First-principles data

When Sb4STe5 in Cm is calculated with r2SCAN+D4, the conventional cell volume (20 atoms) is 637.2 Å³ and the volume per atom is 31.86 Å³. When antimony(III) telluride in R$\bar{3}$m is calculated with PBE+D3, the conventional cell volume (hexagonal axes) is 495.0 Å³ and the number of formula units Z is 3.